Calculated properties

## BaBi₂O₄ [C2/m], freestanding sheet, 2 ML
rev-vdW-DF2 results
VBM depth below vacuum: 4.64 eV

## B1 strontia, (100) slab
r2SCAN+rVV10 results
VBM depth below vacuum: 3.78 eV

## Ag₂ScGaSe₄ [I4̄], (110) slab, AgGaSe₂-terminated, with Se beneath, from the bulk band edges
HSE06 results
VBM depth below vacuum: 6.59 eV

## Sr₄SbBr₅ [C2/m], (100) slab, t_film = 9.2 Å
sX-LDA results
VBM depth below vacuum: 4.04 eV

## Nb₂Ru₃Ge₂ [R3m], (101̄1) slab, Nb-terminated, with Ru, Ge, Ru, Nb and Ru beneath, from the bulk band edges
HSE06 results
VBM depth below vacuum: 3.57 eV

## Ba₂SiP₂ [P2₁/c], (001) slab, Si-terminated, with Ba beneath, from the bulk band edges
HSE06 results
VBM depth below vacuum: 3.04 eV

## CaCoTe2O8 [Cmmm], (010) surface, ending in 2 O over CaCoTe2O4, from the bulk band edges
r2SCAN+U results
VBM depth below vacuum: 6.88 eV

## Ca₂LaCuF₈ [I4/mmm], (112) slab
r2SCAN results
VBM depth below vacuum: 3.94 eV